First-principles data

Compound  Symmetry  System  Theory  Result
monoclinic Mo2PtS6  C2/m  lattice fixed to that of Sn2PtS6  rVV10  frequency of the lowest Γ-point optical mode (negative values denote imaginary frequencies) 76.89 cm⁻¹
pyrite-type CdS2  -  -  PBEsol, with HSE06's band energies  relative contribution of acoustic modes to the resistivity of holes, to the nearest 5% 5 %; hole momentum relaxation time 13 fs; hole mobility μh along the most favorable axis, calculated with full matrix elements 38 cm²/(V s); thermopower magnitude at a hole density of 10¹⁸ cm⁻³ from the same model 520 μV K⁻¹; hole DOS effective mass from the HSE06 band structure 1.46 m₀; μ(m*_DOS/m0)^(3/2) for holes 68 cm²/(V s)